We ran r2SCAN on UCoGa<sub>5</sub> (No. 123) and found that its cell volume V is 120.0 Å³, its number of formula units Z is 1 and its volume per atom is 17.15 Å³. When MnSc<sub>2</sub>HfS<sub>6</sub> (No. 146) is calculated with r2SCAN, the unit cell volume (hexagonal axes, 30 atoms) is 625.8 Å³ and the volume per atom is 20.86 Å³. When AlGaCO (No. 25) is calculated with HISS, the unit cell volume (4 atoms) is 45.71 Å³. When Sn2Ge5Si5 (P1) is calculated with PW91, the unit cell volume is 294.9 Å³, the number of atoms in the cell is 12 and the volume per atom is 24.58 Å³. We ran r2SCAN on AgZnPS4 (Pna21) and found that its volume of the unit cell is 586.0 Å³, its number of atoms in the cell is 28 and its volume per atom is 20.93 Å³. When PdSnF<sub>6</sub> (No. 166) is calculated with PET-MAD-S 1.6 (machine-learned potential), the unit cell volume (hexagonal axes) is 308.3 Å³, the number of formula units Z is 3 and the volume per atom is 12.85 Å³. We ran r2SCAN on FePt<sub>8</sub>Zn<sub>2</sub> (No. 12) and found that its conventional cell volume (22 atoms) is 324.3 Å³ and its volume per atom is 14.74 Å³. We ran r2SCAN+U on MgCrVO<sub>4</sub> (No. 74) and found that its conventional cell volume (Z = 4) is 295.1 Å³ and its volume per atom is 10.54 Å³. We ran r2SCAN on D023 MnPd<sub>3</sub> and found that its cell volume V (16 atoms) is 237.8 Å³. We ran r2SCAN on Cs<sub>3</sub>RbGa<sub>4</sub>S<sub>8</sub> (No. 5) and found that its conventional cell volume is 988.3 Å³ and its number of formula units Z is 2. We ran r2SCAN on Ca2Ag2BiAs (P21/m) and found that its cell volume (Z = 2) is 288.1 Å³ and its volume per atom is 24.01 Å³. When Sr<sub>2</sub>Cu(SeO<sub>3</sub>)<sub>2</sub>Cl<sub>2</sub> (No. 14) is calculated with r2SCAN, the cell volume is 423.8 Å³ and the number of formula units Z is 2. We ran r2SCAN on Cu<sub>2</sub>ZnSnTe<sub>3</sub>Se (No. 8) and found that its unit cell volume (Z = 2) is 435.4 Å³ and its volume per atom is 27.21 Å³. We ran r2SCAN on Co<sub>5</sub>RhAl<sub>6</sub> (No. 65) and found that its conventional cell volume is 282.0 Å³, its number of formula units Z is 2 and its volume per atom is 11.75 Å³. When B2 ScCu is calculated with PBE, the unit-cell volume (2 atoms) is 34.60 Å³. When CuZnH3 (Pm-3m) is calculated with PBE, the unit cell volume (5 atoms) is 43.80 Å³. When TlSrOBr (P21/m) is calculated with r2SCAN+rVV10, the unit-cell volume is 225.3 Å³, the number of atoms in the cell is 8 and the volume per atom is 28.16 Å³. When YAlO<sub>3</sub> (yttrium orthoaluminate) (No. 167) is calculated with SevenNet-0+D3(BJ) (machine-learned potential), the conventional cell volume (hexagonal axes) is 305.6 Å³, the number of formula units Z is 6 and the volume per atom is 10.19 Å³. When Ca<sub>4</sub>N<sub>2</sub>BrI (No. 166) is calculated with r2SCAN, the conventional cell volume (hexagonal axes) is 520.0 Å³ and the number of formula units Z is 3. When MnCrB<sub>2</sub> (No. 38) is calculated with HSE06, the cell volume V (8 atoms) is 69.48 Å³ and the volume per atom is 8.685 Å³. When BaZrO<sub>3</sub> (barium zirconate) (No. 148) is calculated with SevenNet-l3i5 (machine-learned potential), the volume of the unit cell (hexagonal axes) is 506.5 Å³ and the number of atoms in the cell is 30. We ran r2SCAN on B20 ruthenium monosilicide and found that its conventional cell volume (Z = 4) is 104.4 Å³ and its volume per atom is 13.05 Å³. We ran r2SCAN+SOC on Cs2Pb2I5Br (Amm2) and found that its cell volume is 952.8 Å³ and its number of atoms in the cell is 20. We ran r2SCAN on Ba<sub>4</sub>AuSi<sub>3</sub> (No. 25) and found that its unit-cell volume (8 atoms) is 260.9 Å³.